1. monoclinic CuSrTlCl4 in #11: r2SCAN+rVV10 energy above hull 40 meV/atom, cohesive energy 3.71 eV/atom, density 4.59 g/cm³, formation energy with spin-orbit coupling -1.730 eV/atom
2. Pb2MoO5 in C2/m: DFT-r2SCAN net magnetic moment 0.0 μB per atom
3. tetragonal Pd3RhLa2P4 in #115: DFT-r2SCAN mean Bader basin volume (La) 20.3 Å³, mean Bader basin volume (Rh) 17.8 Å³, mean Bader basin volume (Pd) 17.1 Å³, mean Bader basin volume (P) 17.0 Å³
4. rhombohedral MgCN2 in #166, electron trapped by its own lattice distortion: DFT-r2SCAN trapping energy 0.82 eV, level below conduction band 3.19 eV, distortion energy 2.37 eV
5. KSrPrBr6 in P-31c: r2SCAN+rVV10 nearest neighbours (Pr–Br) 2.92 Å, nearest neighbours (Sr–Br) 3.03 Å, nearest neighbours (K–Br) 3.26 Å
6. monoclinic Ga8Mo2W in #12: DFT-r2SCAN states at Fermi level with spin-orbit coupling 0.06 per eV per atom
7. orthorhombic NiLa2C4 in #72: DFT-r2SCAN quadrupole coupling size (Ni) 3.42 MHz, highest NQR line (Ni) 1.81 MHz
8. tetragonal InCoSc2 in #123: DFT-r2SCAN (remark: doubtful) net magnetic moment 0.2 μB per atom